Calculated properties

Positive charge carriers (holes) in LiLa2VO6 in P-1 was studied in HSE06 with spin–orbit coupling, where its maximum S²σ/τ at 300 K equals 21 ×10¹⁰ W/(m K² s), its maximum S²σ/τ at 600 K equals 33 ×10¹⁰ W/(m K² s) and its maximum S²σ/τ at 900 K equals 35 ×10¹⁰ W/(m K² s).

Within HSE06 with spin–orbit coupling, positive charge carriers (holes) in Ba3Si4P6 in P21/m is found to have a maximum S²σ/τ at 300 K of 4.2 ×10¹⁰ W/(m K² s), a maximum S²σ/τ at 600 K of 12 ×10¹⁰ W/(m K² s) and a maximum S²σ/τ at 900 K of 19 ×10¹⁰ W/(m K² s).

Electrons in the conduction band of Th3P4-type Hf3N4 was studied in r2SCAN with spin–orbit coupling, where its maximum S²σ/τ at 300 K equals 5.1 ×10¹⁰ W/(m K² s), its maximum S²σ/τ at 600 K equals 14 ×10¹⁰ W/(m K² s) and its maximum S²σ/τ at 900 K equals 25 ×10¹⁰ W/(m K² s).

Within HSE06 with spin–orbit coupling, holes in Li2In2GeS6 in Cc is found to have a maximum S²σ/τ at 300 K of 7.7 ×10¹⁰ W/(m K² s) and a maximum S²σ/τ at 600 K of 19 ×10¹⁰ W/(m K² s).

Within HSE06 with spin–orbit coupling, positive charge carriers (holes) in defect chalcopyrite CdGa2S4 is found to have a maximum S²σ/τ at 300 K of 23 ×10¹⁰ W/(m K² s), a maximum S²σ/τ at 600 K of 48 ×10¹⁰ W/(m K² s) and a maximum S²σ/τ at 900 K of 61 ×10¹⁰ W/(m K² s).

Within HSE06 with spin–orbit coupling, positive charge carriers (holes) in TlSe-type TlInTe2 is found to have a maximum S²σ/τ at 900 K for abs(S) ≥ 100 μV/K of 15 ×10¹⁰ W/(m K² s).

Within r2SCAN with spin–orbit coupling, holes in Bi2O2(TeO3) in Aem2 is found to have a maximum S²σ/τ at 300 K of 5.1 ×10¹⁰ W/(m K² s), a maximum S²σ/τ at 600 K of 7.6 ×10¹⁰ W/(m K² s) and a maximum S²σ/τ at 900 K of 8.3 ×10¹⁰ W/(m K² s).

Positive charge carriers (holes) in antifluorite Na2Te was studied in r2SCAN with spin–orbit coupling, where its maximum S²σ/τ at 300 K for abs(S) ≥ 100 μV/K equals 13 ×10¹⁰ W/(m K² s).

Electrons in the conduction band of P-Cu2WS4 was studied in r2SCAN with spin–orbit coupling, where its maximum S²σ/τ at 300 K equals 8.8 ×10¹⁰ W/(m K² s), its maximum S²σ/τ at 600 K equals 23 ×10¹⁰ W/(m K² s) and its maximum S²σ/τ at 900 K equals 33 ×10¹⁰ W/(m K² s).

Positive charge carriers (holes) in TaO(AsO4) in P4/n was studied in r2SCAN with spin–orbit coupling, where its maximum S²σ/τ at 300 K equals 24 ×10¹⁰ W/(m K² s), its maximum S²σ/τ at 600 K equals 37 ×10¹⁰ W/(m K² s) and its maximum S²σ/τ at 900 K equals 43 ×10¹⁰ W/(m K² s).

Electrons in the conduction band of CdTe in P6422 was studied in r2SCAN with spin–orbit coupling (remark: The undoped crystal's own electrons and holes change the coefficient by 10 μV/K or more up to 10¹⁸ per cm³ at 900 K, and the second set's often at heavier doping and lower temperature too. Those values hang on the gap, and on giving electrons and holes the same relaxation time. r2SCAN usually makes a gap too narrow. HSE06 gives these bands a gap of 0.81 eV), where its maximum S²σ/τ at 900 K for abs(S) ≥ 100 μV/K equals 5.2 ×10¹⁰ W/(m K² s).

Within HSE06 with spin–orbit coupling, electrons in the conduction band of Ag2CdSiTe3Se in Cm is found to have a maximum S²σ/τ at 300 K of 2.9 ×10¹⁰ W/(m K² s), a maximum S²σ/τ at 600 K of 11 ×10¹⁰ W/(m K² s) and a maximum S²σ/τ at 900 K of 23 ×10¹⁰ W/(m K² s).